Simulation summary

[r2SCAN+rVV10] Bi₂PN (space group No. 1): unit cell volume = 1957 Å³, number of atoms in the cell = 80